| Formula | Space group | Case | Functional | Result |
|---|---|---|---|---|
| Co4 Ga1 Mn3 | I4/mmm, no. 139 | - | r²SCAN | CIELAB lightness L* 77; b* value -3 |
| K5 Te3 | I4/m, no. 87 | - | r2SCAN+rVV10 | conduction-band density-of-states effective mass 3.0 m_0; effective density of states at the conduction band edge at 300 K 1.3e+20 per cm³; energy separation to the next conduction band 3.37 eV; hole mass 4.3 m_0; DOS effective mass m*_DOS (holes) 3.9 m_0; 300 K effective density of valence-band states NV 1.9e+20 per cm³ |
| L12 TiAl3 (111) surface | Pm-3m, no. 221 | film 6.8 angstroms in thickness | GGA-PBEsol | surface formation energy 1.2 J m⁻² |
| Ba1 F5 Y1 | C2/c, no. 15 | 300 K | r²SCAN | lattice thermal conductivity κL in the a direction 2.8 W/(m·K); κL,b 1.6 W/(m·K); lattice thermal conductivity along [001] 2.6 W/(m·K) |
| stannite-type Cu2ZnSnS4 (110) surface | - | terminated by ZnSnS2 over Cu2S2, from the bulk band edges | r²SCAN | surface EA 5.0 eV |
| beta-V2O5 | P21/m | - | r2SCAN + SOC | ratio of electrical conductivity to relaxation time along the highest-conductivity axis at 900 K without doping 0.00050 ×10¹⁸ per Ω m s; second-largest principal value of intrinsic σ/τ at 900 K 0.00018 ×10¹⁸ per Ω m s; undoped conductivity-to-relaxation-time ratio in the third most conductive principal direction at 900 K 2e-05 ×10¹⁸ per Ω m s |
| Ag1 Cr1 O7 P2 | P2_1/c, no. 14 | - | r2SCAN+U | principal EFG component Vzz at the Ag site -7.79 ×10²¹ V/m²; quadrupole asymmetry parameter for silver 0.33; principal EFG component Vzz at the Cr site -0.75 ×10²¹ V/m²; quadrupole asymmetry parameter for chromium 0.35; absolute value of eQV_zz/h at the chromium nucleus 2.70 MHz; highest Cr NQR frequency 1.38 MHz |
| NbW4Mo | C2/m | - | r²SCAN | elastic constant C46 -13.8 GPa |